Computed values

Q: What does DFT-r2SCAN give for LiZn$_2$InTe$_4$ (space group I$\bar{4}$2m, no. 121)?
A: The magnetic moment per atom is 0.0 Bohr magnetons per atom.

Task: estimate the DFT-r2SCAN result for LaSbTe (space group P4/nmm, no. 129).
Answer: magnetic moment per atom 0.0 Bohr magnetons per atom

Q: What does r2SCANh give for Li5AuO4 (space group C2/m)?
A: The magnetic moment per atom is 0.0 Bohr magnetons per atom.

Q: What does vdW-DF-cx give for ThBi$_3$Te (space group P4/nmm, no. 129)?
A: The magnetic moment per atom is 0.0 Bohr magnetons per atom.

Task: estimate the DFT-r2SCAN result for Hg$_3$Zn$_4$ (space group R$\bar{3}$m, no. 166).
Answer: magnetic moment per atom 0.0 Bohr magnetons per atom

Task: estimate the DFT-r2SCAN result for Sr$_3$Mn$_2$As$_3$H (space group P$\bar{6}$2m, no. 189).
Answer: magnetic moment per atom 0.0 Bohr magnetons per atom

Q: What does DFT-r2SCAN give for Li$_2$PtGe (space group F$\bar{4}$3m, no. 216)?
A: The magnetic moment per atom is 0.0 Bohr magnetons per atom.

Task: estimate the DFT-r2SCAN result for NaSrFe$_2$O$_6$ (space group P4/mmm, no. 123).
Answer: magnetic moment per atom 0.8 Bohr magnetons per atom

Task: estimate the DFT-HSE06 result for GeRuO$_4$ (space group I4$_1$md, no. 109).
Answer: magnetic moment per atom 0.0 Bohr magnetons per atom

Q: What does DFT-r2SCAN give for Sr2Ta2W2O13 (space group I4/mmm)?
A: The magnetic moment per atom is 0.0 Bohr magnetons per atom.

Task: estimate the DFT-HSE06 result for rock-salt SrO (space group Fm$\bar{3}$m, no. 225).
Answer: magnetic moment per atom 0.0 Bohr magnetons per atom

Task: estimate the DFT-r2SCAN result for Zr$_2$SeS$_2$ (space group Cc, no. 9).
Answer: magnetic moment per atom 0.0 Bohr magnetons per atom

Q: What does r2SCAN+U give for VSiF$_6$ (space group P$\bar{3}$1c, no. 163)?
A: The magnetic moment per atom is 0.0 Bohr magnetons per atom.

Task: estimate the DFT-r2SCAN result for NaIrPbH$_6$ (space group P3m1, no. 156).
Answer: magnetic moment per atom 0.0 Bohr magnetons per atom

Task: estimate the DFT-PBE result for La$_2$CoH$_2$ (space group I4/mmm, no. 139).
Answer: magnetic moment per atom 0.0 Bohr magnetons per atom

Task: estimate the DFT-r2SCAN result for La$_3$FeGe$_5$ (space group C2/m, no. 12).
Answer: magnetic moment per atom 0.3 Bohr magnetons per atom

Task: estimate the r2SCAN+rVV10 result for K$_2$CaH$_2$F$_2$ (space group I4/mmm, no. 139).
Answer: magnetic moment per atom 0.0 Bohr magnetons per atom

Q: What does r2SCAN+U+rVV10 give for Na2Mn5Cl12 (space group Pm) (remark: the magnetic order is undecided)?
A: The magnetic moment per atom is 1.3 Bohr magnetons per atom.

Q: What does r2SCAN+rVV10 give for Tl$_3$TiTe$_5$ (space group P6$_3$/mcm, no. 193) (remark: the magnetic order is undecided)?
A: The magnetic moment per atom is 0.1 Bohr magnetons per atom.

Task: estimate the DFT-r2SCAN result for SrPb (space group Cmcm, no. 63).
Answer: magnetic moment per atom 0.0 Bohr magnetons per atom

Task: estimate the PBEsol+U result for perovskite KVF3 (space group Pm-3m) (remark: not the ground state).
Answer: magnetic moment per atom 0.6 Bohr magnetons per atom

Task: estimate the DFT-PBE result for Na2AuBi (space group Cmcm).
Answer: magnetic moment per atom 0.0 Bohr magnetons per atom

Q: What does DFT-r2SCAN give for Ir$_5$Zn$_2$GeB$_2$ (space group P4/mbm, no. 127)?
A: The magnetic moment per atom is 0.0 Bohr magnetons per atom.

Task: estimate the DFT-PBE result for BaTa2O6 (space group C2/m).
Answer: magnetic moment per atom 0.0 Bohr magnetons per atom

Task: estimate the r2SCAN+rVV10 result for ZrTi2S6 (space group R-3).
Answer: magnetic moment per atom 0.0 Bohr magnetons per atom

Task: estimate the DFT-r2SCAN result for SrCaSn (space group Pnma, no. 62).
Answer: magnetic moment per atom 0.0 Bohr magnetons per atom

Task: estimate the DFT-r2SCAN result for Ca$_4$EuO$_5$ (space group P4/nmm, no. 129) (remark: the magnetic order is undecided).
Answer: magnetic moment per atom 0.7 Bohr magnetons per atom

Task: estimate the DFT-r2SCAN result for ThFe2Al3 (space group Cmmm).
Answer: magnetic moment per atom 0.0 Bohr magnetons per atom

Q: What does DFT-r2SCAN give for HgSb2O6 (space group P-31m)?
A: The magnetic moment per atom is 0.0 Bohr magnetons per atom.

Task: estimate the r2SCAN+rVV10 result for KAg2P (space group I4/mmm).
Answer: magnetic moment per atom 0.0 Bohr magnetons per atom

Task: estimate the DFT-r2SCAN result for FeTiN$_2$ (space group P6$_3$/mmc, no. 194).
Answer: magnetic moment per atom 0.0 Bohr magnetons per atom

Q: What does r2SCAN+rVV10 give for YAlBr$_6$ (space group R3, no. 146)?
A: The magnetic moment per atom is 0.0 Bohr magnetons per atom.